Simulation summary

[r2SCAN+U] Ba2Co2O5 in Pba2: mass density = 5.40 g/cm³
[DFT-HSE06] Na2CdS2 in P2_1/c: computed band-gap energy = 2.7 eV
[DFT-r2SCAN] TiAl3-type HfGa3: mass density = 9.59 g/cm³, energy above the convex hull of competing phases = -37 meV atom⁻¹, cohesive energy = 4.13 eV atom⁻¹, D(E_F) = 0.24 per eV per atom
[r2SCAN+rVV10] CuInBr4 in P-42c: net spin moment = 0.0 μ_B/atom
[GFN1-xTB (tight binding)] B3N2As in I-4m2, -1.6% biaxial strain in the (001) plane: energy difference ΔE with respect to the unstrained lattice = 7.788 meV atom⁻¹, half-trace of the in-plane stress tensor (compression negative) = -9.698 GPa
[r2SCAN+rVV10] In3SbTe3 in R3m: V/N = 35 Å3/atom
[r2SCAN+rVV10] TbBiTe3 in R-3m: V/N = 35 Å3/atom
[DFT-PBE] Ti2AgAl in I4/mmm, on the lattice of Ti2CuAl: density of states within about 0.2 eV of the Fermi energy = 1.135 states/eV per atom, average electron speed at the Fermi level = 3.284 10⁵ m/s, highest spin magnetic moment among all atomic sites = 0.000 μ_B
[DFT-r2SCAN] TiRe2B in Cmcm: mass density = 14.11 g/cm³, energy above the convex hull of competing phases = 86 meV atom⁻¹, cohesive energy = 7.00 eV atom⁻¹, D(E_F) = 0.73 per eV per atom
[DFT-PBEsol] TaHf2C3 in P-3m1, on the lattice of TaNb2C3: average nearest-neighbor distance = 2.212 Å, ⟨d⟩ from the Hf site to its 6 NNs = 2.240 Å
[RPBE] Zn2SSe (11-20) surface in R3m, 7.8 Å thick layer (remark: doubtful: it includes the strain energy of another functional's geometry): E_surf = 0.2 J/m^2
[an optimally tuned hybrid (PBE-based, with a spin-orbit correction)] potassium cadmium trichloride (KCdCl3) in Pnma: computed difference between the minimum direct gap and the fundamental gap with the optimally tuned hybrid functional = 0.15 eV
[DFT-PBEsol] Ti4Al2CN in P-3m1: V/N = 13 Å3/atom
[PET-OMat-S (machine-learned potential)] TaRhAl2 in P4/mmm: E_f = -0.5 eV atom⁻¹
[DFT (LDA)] KCdSn in P6_3/mmc: computed band-gap energy = 0.0 eV
[DFT-r2SCAN] hollandite-type KV4O8: E_f = -2.6 eV atom⁻¹
[r2SCANh] MgSnO3 in C2/m: E_f = -2.2 eV atom⁻¹
[DFT-r2SCAN] ThB2C in Pmma: mass density = 8.89 g/cm³, energy above the convex hull of competing phases = 11 meV atom⁻¹, cohesive energy = 7.06 eV atom⁻¹, D(E_F) = 0.18 per eV per atom
[DFT-PBE] Li4BO2I3 in P2_1: mass density = 2.78 g/cm³, energy above the convex hull of competing phases = 56 meV atom⁻¹, cohesive energy = 3.93 eV atom⁻¹
[DFT-HSE06] LiCuMoO4 in I-4: computed minimum direct band gap = 3.03 eV
[DFT-HSE06] KGeCl5 in P4/m: computed minimum direct band gap = 2.86 eV
[DFT-r2SCAN] KMgP in P4/nmm: mass density = 2.10 g/cm³, energy above the convex hull of competing phases = -167 meV atom⁻¹, cohesive energy = 2.79 eV atom⁻¹
[r2SCAN] GaAs, doped with 10^20.7 cm⁻³ Zn and 10^17.3 cm⁻³ S, grown at 1000 °C with anion share 0.5 (remark: in holes, at the solubility limit): log10 of the doping limit per cubic centimeter = 20.75
[DFT-r2SCAN] Co7Ni in P-3m1: E_f = 0.0 eV atom⁻¹
[DFT-r2SCAN] Rh2Ge (001) surface in Pnma: electron work function = 4.6 eV
[PBE+D3(BJ)] BiSbTe3 in P2/m, sheet, 1 layer (remark: doubtful): cleaving energy = 0.4 J/m^2
[r2SCAN+rVV10] NaCuMnTe2 in P3m1: mass density = 5.30 g/cm³, energy above the convex hull of competing phases = 9 meV atom⁻¹, cohesive energy = 3.33 eV atom⁻¹
[G0W0@r2SCAN, before the exciton] LiClO4·H2O in C2/c: computed G₀W₀ quasiparticle gap (excitonic effects neglected) = 10.17 eV
[DFT-HSE06] Ca5Sb2Te3Cl10 in P-3m1: computed minimum direct band gap = 1.14 eV
[DFT-PBEsol] SrCaZnN2 in Cmcm (remark: doubtful): hole effective mass m_h* harmonically averaged over directions = 0.788 m0
[DFT-r2SCAN] Eu(OCN)2 in Fdd2: net spin moment = 1.0 μ_B/atom
[DFT-PBEsol] Be3ZnSe4 in P-43m: transverse sound velocity v_t of the polycrystalline aggregate = 3.096 km s⁻¹, Debye temperature (elastic) = 389.3 K